Calculated properties

At the RPBE level, the (001) surface of Ta2TcB2 (Pmmn) shows an adsorption energy of whole N2 in RPBE of -1.15 eV.